Ba<sub>3</sub>ScHf<sub>2</sub>O<sub>9</sub> (space group P-3m1) was studied in r²SCAN, where its elastic constant (C11) equals 267 GPa, its elastic constant (C12) equals 90.1 GPa, its elastic constant (C13) equals 98.7 GPa, its elastic constant (C33) equals 261 GPa, its elastic constant (C44) equals 96.8 GPa and its elastic constant (C14) equals -11.4 GPa.
Electrons in the conduction band of KAsF<sub>6</sub> (space group R-3) was studied in r²SCAN with spin–orbit coupling, where its Seebeck coefficient at 600 K (doping 1e+18 per cm³) equals -571 μV/K, its Seebeck coefficient at 600 K (doping 1e+19 per cm³) equals -374 μV/K, its Seebeck coefficient at 600 K (doping 1e+20 per cm³) equals -187 μV/K and its Seebeck coefficient at 600 K (doping 1e+21 per cm³) equals -56 μV/K.
Within r²SCAN, ZnNb<sub>6</sub>S<sub>8</sub> (space group P-3) is found to have a bulk modulus of 94 GPa.
Eu<sub>2</sub>BiNbO<sub>6</sub> (space group C2/m) was studied in r²SCAN, where its electrons per atom (filled shells, Eu 5d) equals 0.8, its band centre from the valence band top (filled shells, Eu 5d) equals -5.54 eV, its electrons per atom (filled shells, Eu 4f) equals 6.9, its band centre from the valence band top (filled shells, Eu 4f) equals -0.15 eV, its electrons per atom (filled shells, Bi 6s) equals 1.7 and its band centre from the valence band top (filled shells, Bi 6s) equals -10.50 eV.
Within HSE06, K<sub>3</sub>EuGe<sub>3</sub>O<sub>8</sub>(OH)<sub>2</sub> (space group Pnma) is found to have a calculated band gap of 4.12 eV.
Within HSE06, Cr<sub>3</sub>V(PO<sub>4</sub>)<sub>6</sub> (space group P1) is found to have a calculated band gap of 1.27 eV.
Within r²SCAN, MgRhGa (space group P-6m2) is found to have a plasma frequency of 6.36 eV, a rms Fermi velocity of 8.81 ×10⁵ m/s, a resistivity times mean free path of 11.1 ×10⁻¹⁶ Ω m², a lowest plasma frequency of 3.79 eV, a highest plasma frequency of 7.31 eV and a resistivity times mean free path along best axis of 8.61 ×10⁻¹⁶ Ω m².
Within r²SCAN+rVV10 shifted to the HSE06 gap, TbOI (space group P4/nmm) (remark: 4f levels left out) is found to have an onset of direct absorption at 1 per μm of 5.16 eV, a calculated onset above band gap of 0.66 eV, an onset of direct absorption at 10 per μm of 5.33 eV, a direct absorption at 589 nm of 0.00 per μm and an efficiency of an ideal solar cell 0.5 μm thick by direct absorption of 0.0 %.
Within r²SCAN+rVV10, Ti2TeS6 (space group C2/m) is found to have an electron mass (along b) of 0.38 m_e, an electron mass (at 5° from the normal to the ab plane) of 1.2 m_e and an electron mass (at 5° from a) of 6.8 m_e.
Within r²SCAN, Sn-119 Moessbauer spectrometry of DyCoSn (space group Pnma) is found to have an isomer shift against CaSnO3 or SnO2 (Sn) of 1.62 mm/s, a quadrupole splitting (Sn) of -0.47 mm/s, a field gradient Vzz (Sn) of 5.30 ×10²¹ V/m² and a field gradient's asymmetry (Sn) of 0.61.
Within r²SCAN+rVV10, GaP(110)/MgS(100) is found to have a work of separation of 0.58 J/m², a shortest distance across of 2.58 Å and an interface dipole of 1.22 eV.
HfPt<sub>3</sub> on a Ge(001) substrate was studied in r²SCAN with HSE06 band edges (remark: this method failed its lab check), where its electron barrier equals 0.61 eV and its hole barrier equals 0.04 eV.
Within BLYP, PtAu2AgIn2 (space group R3m) is found to have a density of states within about 0.2 eV of the Fermi level of 0.379 states/eV per atom.
Within r²SCAN, Ti<sub>3</sub>Ni<sub>4</sub>Bi<sub>2</sub>Sb<sub>2</sub> (space group I-42m) (at 600 kelvin) is found to have a frequency below which heat is carried in 100 nm grains (50%) of 56 cm-1 and a frequency below which heat is carried in 100 nm grains (90%) of 133 cm-1.
Vanadium replacing silicon in pyrite-type SiN<sub>2</sub> (site fraction 1/16) was studied in PBEsol+U, where its net spin moment of the cell equals 0.999 μB and its largest spin moment on one atom equals 1.238 μB.
Within r²SCAN, a neutral Cd vacancy (site 8 of 8) in Cd8SSe7 (space group P3m1) (48-atom cell, from the pure elements) is found to have a formation energy of 4.35 eV.